DFT-r2SCAN gives the (210) surface of cubic Be₃ZnPo₄ (P4̄3m) a surface energy of 0.40 J m⁻².

DFT-r2SCAN gives orthorhombic Ti₄SiN₂ (Cmcm) a critical temperature for superconductivity with Coulomb parameter μ* = 0.10 of 1.4 K and a critical temperature for superconductivity with Coulomb parameter μ* = 0.16 of 0.19 K.